Computed values

| compound | space group | functional | mean atomic volume [A^3/atom] |
|---|---|---|---|
| TiAl8 | I4/mmm | MS2 | 16.2 |